First-principles data

[DFT (r2SCAN)] rhombohedral V3Mo2 intermetallic [R-3m, no. 166], -1.5% uniaxial deformation along [0001]: electronic density of states near the Fermi level (within about 0.2 eV) = 0.910 states/eV per atom, strain energy per atom = 1.618 meV atom⁻¹, uniaxial stress (+ tensile, − compressive) = -1.860 GPa
[DFT (PBEsol)] trigonal Sc3NiAu2 intermetallic [P-3m1, no. 164], (10-10)-oriented surface, 8.0 Å thick film: electronic density of states near the Fermi level (within about 0.2 eV) = 0.698 states/eV per atom
[hybrid DFT (HSE06)] AuCd4 [I4/mmm] (remark: doubtful: this method may have relaxed the cell to another structure than the given one): electronic density of states near the Fermi level (within about 0.2 eV) = 0.261 states/eV per atom
[DFT (PBEsol)] tetragonal CaPt2BP [I4mm, no. 107]: electronic density of states near the Fermi level (within about 0.2 eV) = 0.436 states/eV per atom, unscreened plasma energy averaged over polarisation directions = 3.182 eV, in-plane Drude plasma frequency = 2.469 eV, intraband plasma frequency ω_p (E ∥ c) = 4.264 eV, mean ρ_0 × λ over crystal directions = 21.05 10⁻¹⁶ Ω m², product of resistivity and electron mean free path in the ab plane = 32.57 10⁻¹⁶ Ω m²
[DFT (PBEsol)] tetragonal BaMg2Ag4 intermetallic [I4/mmm, no. 139] (remark: doubtful): electronic density of states near the Fermi level (within about 0.2 eV) = 0.328 states/eV per atom
[BEEF-vdW] NbV5 [P-3m1]: electronic density of states near the Fermi level (within about 0.2 eV) = 1.716 states/eV per atom
[DFT (r2SCAN)] orthorhombic Rh3Ag intermetallic [Cmmm, no. 65]: electronic density of states near the Fermi level (within about 0.2 eV) = 1.606 states/eV per atom, average Fermi velocity = 3.197 10⁵ m/s, unscreened plasma energy averaged over polarisation directions = 6.556 eV, mean ρ_0 × λ over crystal directions = 5.201 10⁻¹⁶ Ω m²
[DFT (PBEsol)] tetragonal BaAuSiGe2 [I4mm, no. 107]: electronic density of states near the Fermi level (within about 0.2 eV) = 0.242 states/eV per atom, unscreened plasma energy averaged over polarisation directions = 4.962 eV, in-plane Drude plasma frequency = 5.799 eV, intraband plasma frequency ω_p (E ∥ c) = 2.570 eV, mean ρ_0 × λ over crystal directions = 18.71 10⁻¹⁶ Ω m², product of resistivity and electron mean free path in the ab plane = 14.00 10⁻¹⁶ Ω m²
[DFT (r2SCAN)] orthorhombic Sc2In2SbTe3 [Imm2, no. 44]: electronic density of states near the Fermi level (within about 0.2 eV) = 0.345 states/eV per atom
[DFT (LDA)] orthorhombic Ru2NiAl3 intermetallic [Cmmm, no. 65]: electronic density of states near the Fermi level (within about 0.2 eV) = 0.262 states/eV per atom
[rSCAN] zinc-blende SnGe: electronic density of states near the Fermi level (within about 0.2 eV) = 0.014 states/eV per atom
[DFT (r2SCAN)] Pb7Sn3 [C2/m], -1% biaxial strain in the (001) plane: electronic density of states near the Fermi level (within about 0.2 eV) = 0.491 states/eV per atom, strain energy per atom = 1.118 meV atom⁻¹, mean in-plane stress (negative in compression) = -0.577 GPa
[N12] tetragonal TiTa2 intermetallic [I4/mmm, no. 139], with the lattice vectors of TiV2: electronic density of states near the Fermi level (within about 0.2 eV) = 1.490 states/eV per atom, average Fermi velocity = 4.244 10⁵ m/s, unscreened plasma energy averaged over polarisation directions = 8.580 eV, in-plane Drude plasma frequency = 8.940 eV, intraband plasma frequency ω_p (E ∥ c) = 7.812 eV, mean ρ_0 × λ over crystal directions = 3.595 10⁻¹⁶ Ω m²
[r2SCAN+rVV10] cubic HfZrIrCo intermetallic [F-43m, no. 216] (remark: not the ground state): electronic density of states near the Fermi level (within about 0.2 eV) = 0.476 states/eV per atom, average Fermi velocity = 4.298 10⁵ m/s, spin polarisation near the Fermi level = 49.03 %, highest spin magnetic moment among all atomic sites = 1.682 μ_B
[HSE03] monoclinic Mn2Pd6Ag intermetallic [C2/m, no. 12], (100)-oriented surface, 8.2 Å thick film (remark: not the ground state): electronic density of states near the Fermi level (within about 0.2 eV) = 0.388 states/eV per atom, spin polarisation near the Fermi level = -26.74 %, highest spin magnetic moment among all atomic sites = 4.532 μ_B
[vdW-DF-cx] Cu2Te2S [C2/m], -3% biaxial strain in the (001) plane: electronic density of states near the Fermi level (within about 0.2 eV) = 0.552 states/eV per atom, strain energy per atom = 2.518 meV atom⁻¹, mean in-plane stress (negative in compression) = -0.273 GPa